DFT results

At the r²SCAN level, Fe₄Ir₅Ga (space group P4/mmm) shows an unsigned on-site spin magnetic moment (Fe, w/ SOC) of 3.35 μB.
At the r²SCAN+rVV10 with HSE06 band edges level, As on Sb's site in Li2Ba2SbAs (space group P-6m2) (in the growth that favours it most) (remark: Its formation energy is below zero at every Fermi level, so either the crystal takes up this defect in bulk, or a competing phase that would limit it isn't listed) shows a defect formation energy of the 0 charge state for E_F at the valence band edge of -0.24 eV, a defect formation energy of the -1 charge state for E_F at the valence band edge of 1.38 eV and a defect formation energy of the -2 charge state for E_F at the valence band edge of 3.40 eV.